Computed values

We ran r²SCAN on Na2IrN (P3_112) and found that its magnetic moment is 0.00 μB per formula unit.
When Sr3Sc2Cr2As2O5 (I4/mmm) is calculated with r²SCAN, the total magnetization per formula unit is 0.00 Bohr magnetons.
When AlB2-type ThAl2 is calculated with LDA, the total magnetization per formula unit is 0.00 Bohr magnetons.
We ran r²SCAN on Hf3As (C2/c) and found that its magnetic moment per formula unit is 0.00 μB.
We ran HSE on RuAl4Ni5 (P3m1) (remark: another spin order may be lower) and found that its total spin moment is 3.27 μB/formula unit.
When Pd2Sn (Pnma) is calculated with r²SCAN, the total spin moment per formula unit is 0.00 μB.
When Sc3US6 (P2_1/m) is calculated with r²SCAN, the total magnetic moment per formula unit is 0.00 μB.
When Be4PoSe3 (Pm) is calculated with r2SCAN+rVV10, the magnetic moment per formula unit is 0.00 μB.
We ran r2SCAN+rVV10 on CsGeBrCl2 (Cm) and found that its net magnetic moment is 0.00 μB/formula unit.
We ran GGA-PBEsol on CoCu (P-6m2) and found that its total spin moment is 1.53 μB/formula unit.
When Ti3AlIr4Co16 (P-43m) is calculated with GGA-PBEsol (remark: another spin order may be lower), the magnetic moment per formula unit is 24.10 μB.
When Zr2Ni9Zn (P4/mmm) is calculated with r²SCAN, the net magnetic moment is 1.20 μB per formula unit.